{"formula": "MnFePtNi5", "sg": "Immm", "xc": "LDA (VWN)", "remark": "another spin order may be lower", "total magnetic moment [μB/formula unit]": 9.31}
{"formula": "As4SbSn5", "sg": "R-3m", "xc": "r2SCAN", "magnetic moment per formula unit [μB]": 0.00}
{"formula": "Pd2Te3", "sg": "R-3m", "xc": "r2SCAN+rVV10", "magnetic moment [μB per formula unit]": 0.00}
{"formula": "UCu2As2", "sg": "P-3m1", "xc": "HSE06", "remark": "other calculations of this phase find no net moment", "net moment [μB/formula unit]": 2.0}
{"formula": "Ag16Al7B8FeO32", "sg": "I-4", "xc": "r2SCAN", "remark": "the magnetic order is undecided", "total magnetic moment [μB/formula unit]": 5.00}
{"formula": "Ac2Cs2NpSe6", "sg": "C2/m", "xc": "r2SCAN+rVV10", "net moment [μB/formula unit]": 0.00}
{"formula": "CdCoS2", "sg": "R3m", "xc": "HSE06", "M_tot [μB per formula unit]": 0.00}
{"formula": "BaSrCaRuO6", "sg": "F-43m", "xc": "PBEsol", "remark": "not the ground state", "magnetic moment [μB/formula unit]": 1.89}
{"formula": "CsIn2GaTh3Te3", "sg": "Cm", "xc": "r2SCAN+rVV10", "M_tot [μB per formula unit]": 0.00}
{"formula": "Br8CaPb3", "sg": "R-3m", "xc": "r2SCAN+rVV10", "magnetic moment [μB/formula unit]": 0.00}
{"formula": "GeLu2Sn3", "sg": "Pmma", "xc": "r2SCAN", "total magnetic moment per formula unit [μB]": 0.00}
{"formula": "FeTi4", "sg": "I4/m", "xc": "r2SCAN", "total spin moment [μB per formula unit]": 0.71}